According to r2SCAN+rVV10, amorphous Al30.5La7.1Si2O60.4 (remark: a learned potential made the glass) has an electronic dielectric constant of 3.02 and a static dielectric constant of 10.6.

At the r2SCAN+rVV10 level, amorphous Al34.7Hf7.1O41.9N16.3 (remark: a learned potential made the glass) shows an electronic dielectric constant of 3.65 and a static dielectric constant of 11.4.

At the r2SCAN+rVV10 level, amorphous arsenic-tellurium-selenium-sulfur (16 at.% As, 10 at.% Te, 48 at.% Se and 26 at.% S) (remark: a learned potential made the glass) shows an electronic dielectric constant of 7.76 and a static dielectric constant of 11.5.